Task: estimate the GW (G0W0@PBE) result for ScAlN2 (space group P4/mmm) (uniaxial strain ε = +1% along [100]).
Answer: theoretical energy band gap 1.73 eV

Q: What does evGW0 give for KGaSi (space group P6_3/mmc)?
A: The theoretical energy band gap is 0.82 eV.

Task: estimate the GW (G0W0@r2SCAN) result for BaAc2Th2O8 (space group R-3m) (start: r²SCAN).
Answer: theoretical energy band gap 4.73 eV

Task: estimate the GW (G0W0@PBE) result for α-LiGaO2.
Answer: theoretical energy band gap 6.13 eV
Measurements on LiGaO2 (orthorhombic, Pna21) find a band gap of 5.6 eV.

Task: estimate the HSE06@PBE result for Li2TaNbO6 (space group R3) (superlattice with a 2 + 2 repeat).
Answer: theoretical energy band gap 5.42 eV

Q: What does r²SCAN give for MoAlSi (space group P3_212)?
A: The theoretical energy band gap is 0.00 eV.

Task: estimate the r2SCAN+U result for CoF4 (space group P3).
Answer: theoretical energy band gap 1.17 eV

Task: estimate the PBE0@PBE result for InAl2BN4 (space group P-42m) (uniaxial strain ε = -2% along [001]).
Answer: theoretical energy band gap 3.90 eV